Computed values

| compound | space group | case | theory | remark | result | measured |
|---|---|---|---|---|---|---|
| monoclinic PtCuTeO6 | C2/c | - | DFT-r2SCAN | - | distance to the next valence band of its spin 0.00 eV | - |
| Cs3Ru2OCl10 | I4/mmm | - | DFT-r2SCAN | - | mean field temperature 928 K; Curie Weiss temperature -812 K | - |
| triclinic C6H11Cl2N3O10 | P-1 | - | r²SCAN+rVV10 | - | electrons per atom (filled shells, N 2p) 3.6; band centre from the valence band top (filled shells, N 2p) -6.40 eV; electrons per atom (filled shells, Cl 3p) 1.4; band centre from the valence band top (filled shells, Cl 3p) -7.15 eV | - |
| Pd(111) [Fm-3m]/MgI2(0001) [P-3m1] stack | - | - | r²SCAN+rVV10 | this method failed a lab check: work of separation | work of separation 0.69 J/m² | - |
| Si–Al–Zr–Sr–O–N glass (17.2 at.% Si, 9.4 at.% Al, 9.4 at.% Zr, 4.9 at.% Sr, 33.1 at.% O and 26 at.% N) | - | - | r²SCAN+rVV10 | a learned potential made the glass | density 3.76 g/cm³ | - |
| 2L-NbSe2Br2 (SG 12) | - | - | r²SCAN+rVV10 | this method failed a lab check: work of separation | work of separation 0.234 J/m² | - |
| monoclinic NbMg2N3 | C2/c | substitutional vanadium on the Mg site | r²SCAN with HSE06 band edges | further charges may be stable | relaxation energy (hole capture at charge +1) 0.51 eV; mean phonon energy (hole capture at charge +1) 73 meV; lower bound on the Huang Rhys factor (hole capture at charge +1) 7.0 | - |
| tetragonal NiPt3Fe4 | I4/mmm | - | LDA (VWN) | - | net moment 1.59 μB per atom | - |
| trigonal ordered Zr0.25Ti0.75Mn2 | P3m1 | - | DFT-r2SCAN | - | density 6.29 g/cm³; cohesive energy 3.93 eV/atom; states at Fermi level 0.55 per eV per atom | - |
| quartz (silicon(IV) oxide) | P3_221 | substitutional C on the Si site next to substitutional C on the Si site | PBE0 | the host may rearrange around C_Si–C_Si(-1); the host may rearrange around C_Si–C_Si(-2); some electrons of C_Si–C_Si(-2) may be the host's own | transition level above valence band (-1/-2) 7.41 eV | - |
| monoclinic rubidium neodymium tetraphosphate | C2/c | - | DFT-r2SCAN | - | elastic constant (C11) 81.3 GPa; elastic constant (C12) 0.1 GPa; elastic constant (C13) 12.9 GPa; elastic constant (C22) 57.0 GPa; elastic constant (C23) 25.6 GPa; elastic constant (C33) 86.1 GPa | - |
| AlMoO3 | P21/m | at 300 K | r²SCAN+U | - | cubic forces at classical thermal displacements percent of harmonic 14; four phonon percent of heat carrying phonons scattering 4; tunnelling percent of conductivity 1 | - |
| Bi2Te2Se on PtSeTe | - | - | r²SCAN+rVV10 with HSE06 band edges | unreliable, as it has next to no gap | electron barrier from the lower sheet into the upper -1.17 eV | - |
| BaAg2SiSe2S2 | C2 | - | r²SCAN+rVV10 | - | bulk over shear modulus 2.48; longitudinal sound speed 3.69 km/s; transverse sound speed 1.89 km/s; mean sound speed 2.12 km/s; Debye temperature 218 K; minimum lattice thermal conductivity 0.50 W/(m K) | - |
| CoTeBr | R3m | - | r²SCAN+rVV10 | - | volume 23.3 Å³ per atom | - |
| Tl(0001) on TiO2(101) (anatase structure) | - | - | r²SCAN+rVV10 | - | spacing 2.46 Å | - |
| orthorhombic yttrium orthochromite | - | at 300 K | r²SCAN+U | - | median free path (heat carriers) 61 nm; median speed (heat carriers) 3.8 km/s; median lifetime (heat carriers) 14 ps | - |
| monoclinic SnAlAu6 | C2/m | - | DFT-r2SCAN | - | electrons per atom (filled shells, Au 5d) 9.7; band centre from the Fermi level (filled shells, Au 5d) -4.63 eV; electrons per atom (filled shells, Al 3p) 2.3; band centre from the Fermi level (filled shells, Al 3p) -4.52 eV; electrons per atom (filled shells, Sn 5s) 1.7; band centre from the Fermi level (filled shells, Sn 5s) -6.82 eV | - |
| monoclinic PdNiK4S4 | C2/m | - | DFT-r2SCAN | - | volume 23.4 Å³ per atom | - |
| rhombohedral As8Te9 | R-3m | - | HSE06+SOC | - | undoped Seebeck coefficient (300 K) -68 μV/K; undoped Seebeck coefficient (600 K) -46 μV/K; undoped Seebeck coefficient (900 K) -41 μV/K | - |
| monoclinic silicon diphosphate | P2_1/c | at 300 K | DFT-r2SCAN | - | frequency below which heat is carried in 100 nm grains (50%) 138 cm-1; frequency below which heat is carried in 100 nm grains (90%) 420 cm-1 | - |
| cubic AuBa2As | Fm-3m | Mössbauer signal from 197Au nuclei | r²SCAN+rVV10 | - | quadrupole splitting (Au) 0.00 mm/s | - |
| monoclinic RuKRb2O4 | C2 | - | DFT-r2SCAN | - | net moment 0.00 μB per atom | - |
| orthorhombic Sr4CN4 | Pnma | electron transport | HSE06+SOC | - | Seebeck coefficient at 900 K (doping 1e+18 per cm³) -536 μV/K; Seebeck coefficient at 900 K (doping 1e+19 per cm³) -340 μV/K; Seebeck coefficient at 900 K (doping 1e+20 per cm³) -156 μV/K | - |
| Cu3Al | Pmmn | - | OFR2 | - | density of states within about 0.4 eV of the Fermi level 0.307 states/eV per atom | - |
| cubic gold | Fm-3m | -1.5% uniaxial strain along [001] | DFT-PBEsol | - | density of states within about 0.2 eV of the Fermi level 0.284 states/eV per atom; mean Fermi velocity 13.38 10⁵ m/s; Drude plasma energy (mean over directions) 8.919 eV; Drude plasma energy (in the basal plane) 8.934 eV; Drude plasma energy (along c) 8.890 eV; resistivity times mean free path, ρλ (mean over directions) 8.375 10⁻¹⁶ Ω m² | unstrained Au (Fm-3m): plasma energy 9 eV (approximate, Drude plasma energy), plasma energy 9 eV, plasma energy 9.03 eV |
| InGaP2(100) [P-4m2] [zincblende (110)] deposited on ZnSe(110) [F-43m] | - | - | DFT-HSE06 | not checked against measurements | valence offset (film less substrate) 0.61 eV; conduction offset (film less substrate) 0.06 eV | - |
| tetragonal ZnAu4Ba2Ge3 | P-4m2 | - | DFT-r2SCAN | metallic, and in good metals electrons carry most of the heat | bulk over shear modulus 2.60; longitudinal sound speed 3.34 km/s; transverse sound speed 1.69 km/s; mean sound speed 1.89 km/s; Debye temperature 199 K; minimum lattice thermal conductivity 0.47 W/(m K) | - |
| tetragonal Ga2CuAgSe4 | I-4 | substitutional N on the Se site, in the growth that favours it most | r²SCAN with HSE06 band edges | - | formation energy with Fermi level at valence band top (charge 0) 2.92 eV; formation energy with Fermi level at valence band top (charge -1) 2.97 eV | - |
| tetragonal TiHfN2S | I4mm | +0.5% biaxial strain in the (001) plane | DFT-PBEsol | without LO-TO splitting | top optical phonon 667 cm⁻¹ | - |
| AuGaO2 | R-3m | - | DFT-r2SCAN | - | shear modulus 60.1 GPa; Young's modulus 162 GPa; Poisson ratio 0.35; density 10.3 g/cm³; hydrostatic bulk modulus 173 GPa; universal anisotropy index 2.6 | - |
| monoclinic LaLiRbBr5 | C2/c | - | r²SCAN+SOC | - | r2SCAN gap with the coupling 4.21 eV | - |